r2SCAN+U, scaled to measurement gives orthorhombic CaHfO3 (Pnma) a photoluminescence (PL) emission energy of divalent manganese from r2SCAN with a Hubbard U correction of 2.11 eV.
r2SCAN+U, scaled to measurement predicts that CdZn3S4 (P-43m) (ion: Mn2+, site: Zn) has a photoluminescence (PL) emission energy of divalent manganese from r2SCAN with a Hubbard U correction of 2.218 eV.